Calculated properties

A neutral vacant gold site in Ti₃AuN₂ [P6₃/mmc] (48-atom simulation cell) was studied in r2SCAN, where its mean outward shift of the defect site's first shell of neighbours equals -0.017 Å and its largest shift of a host atom equals 0.043 Å.
Within HSE06, Rb₂RaTa₂O₇ [I4/mmm] is found to have a computed band gap of 3.50 eV.
ZrSnSeS₃ [Pmn2₁] was studied in r2SCAN+rVV10, where its mean electron mass equals 0.53 m_e.
Mn6Ge2CN [P-4m2] was studied in r2SCAN, where its elastic constant (C11) equals 228 GPa, its elastic constant (C12) equals 35.1 GPa, its elastic constant (C13) equals 45.8 GPa, its elastic constant (C33) equals 234 GPa, its elastic constant (C44) equals 51.7 GPa and its elastic constant (C66) equals 43.4 GPa.
Within GW (G0W0 from HSE06), C₂₀H₁₀N₂ [P-1] is found to have a computed smallest direct gap of 2.648 eV.
Y₂Fe₃Ru(0001) [R-3m] was studied in PBEsol, where its work function equals 3.09 eV.
Zr2TiNiPd3As4 [Pm] was studied in r2SCAN, where its elastic constant (C46) equals 3.7 GPa.
Within r2SCAN shifted to the HSE06 gap, K₂ZnPd₂O₆ [C2/m] is found to have an onset of direct absorption at 1 per μm of 3.09 eV, a computed onset above band gap of 0.02 eV, an onset of direct absorption at 10 per μm of 3.56 eV, a direct absorption at 589 nm of 0.00 per μm and an efficiency of an ideal solar cell 0.5 μm thick by direct absorption of 3.6 %.
Sr₄AuIn₃ [P4/mmm] was studied in r2SCAN, where its states at the Fermi level equals 0.54 per eV per atom.
Pb₃Po₂Br₂ [C2/m] was studied in r2SCAN+rVV10, where its mean Bader basin volume (Pb) equals 28.2 Å³, its mean Bader basin volume (Po) equals 46.7 Å³ and its mean Bader basin volume (Br) equals 39.3 Å³.
CaV₃O₈(101) [C2/m] (O-terminated, with O and 2 O beneath, from the bulk band edges) was studied in r2SCAN+U, where its surface ionization energy equals 6.70 eV.
Within r2SCAN, CrNiIr₂ [P4/mmm] is found to have a site moments (Cr) of 2.45 μB, a site moments (Ni) of -0.39 μB and a site moments (Ir) of -0.30 μB.
Within r2SCAN+rVV10, C₁₆H₂₈Cu₄I₄N₄O₂S₂ [P-1] is found to have a gap slope with pressure of 33.1 meV/GPa, a computed gap slope with log volume of -0.45 eV, a computed least direct gap slope with log volume of -0.63 eV and a hydrostatic bulk modulus of 13.5 GPa.
RuRh₃Be₁₆Al₄ [P3m1] was studied in r2SCAN, where its phonon-limited resistivity at 300 K equals 19.3 μΩ cm.
a film of orthorhombic Cu₂CdGeS₄(110) on orthorhombic ZnGeN₂(100) was studied in r2SCAN+rVV10 with HSE06 band edges, where its valence offset (film less substrate) equals 0.500 eV and its conduction offset (film less substrate) equals -1.07 eV.
Within MS-B86bl, KDyO2 [R-3m] (remark: doubtful) is found to have a density of states within about 0.4 eV of the Fermi level of 0.690 states/eV per atom.
Within HSE06+SOC, electrons as charge carriers in SrSi(AsO₄)₂ [C2/m] is found to have a Seebeck coefficient at 900 K (doping 1e+18 per cm³) of -538 μV/K, a Seebeck coefficient at 900 K (doping 1e+19 per cm³) of -342 μV/K and a Seebeck coefficient at 900 K (doping 1e+20 per cm³) of -159 μV/K.
Within HSE06, Ca₂CdO₂Cl₂ [C2/m] is found to have a net moment of 0.00 μB/atom.
Ag₁₄AuGa [Amm2] was studied in r2SCAN, where its plasma frequency equals 6.77 eV, its rms Fermi velocity equals 10.6 ×10⁵ m/s, its resistivity times mean free path equals 12.2 ×10⁻¹⁶ Ω m², its lowest plasma frequency equals 6.61 eV, its highest plasma frequency equals 6.86 eV and its resistivity times mean free path along best axis equals 11.9 ×10⁻¹⁶ Ω m².
Hole carriers in stannite-type Cu₂ZnGeS₄ was studied in PBEsol on HSE06 bands+SOC, where its conductivity mass at 300 K (a) equals 0.90 m_e and its conductivity mass at 300 K (c) equals 0.80 m_e.
Gd₃NiAlS₇ [P6₃] (for T = 300 K) was studied in r2SCAN, where its cubic forces at classical thermal displacements percent of harmonic equals 17, its four phonon percent of heat carrying phonons scattering equals 5 and its tunnelling percent of conductivity equals 11.
Within r2SCAN with HSE06 band edges, a vacant iridium site in Ir₃Si₅ [P2₁/c] (Wyckoff position 4e at (0.05, 0.25, 0.26)) (remark: further charges may be stable) is found to have an emission width at 300 K (hole capture at charge -3) of 0.21 eV.
Within r2SCAN, Ca₂LaSnO [P4/mmm] is found to have a quadrupole coupling size (O) of 1.22 MHz and a highest NQR line (O) of 0.367 MHz.
ZnFe(PO₄)₂ [P2₁/m] was studied in r2SCAN+U, where its resistivity times mean free path along worst axis equals 487 ×10⁻¹⁶ Ω m² and its spin polarisation of current equals 100 %.